First-principles data

rhombohedral HgGa2Se2 (space group R-3m) by HSE06 + spin-orbit coupling => Seebeck tensor component Saa at 900 K without doping -815 μV K⁻¹, intrinsic Scc(900 K) 338 μV K⁻¹